Computed values

formula	space group	functional	result
pseudobrookite Ti2MgO5	-	rigid-ion Morse (force field)	conventional cell volume (32 atoms) 372.9 Å³
ZnRh2CaSr	Imm2	HSE	conventional cell volume 213.8 Å³; number of atoms in the cell 10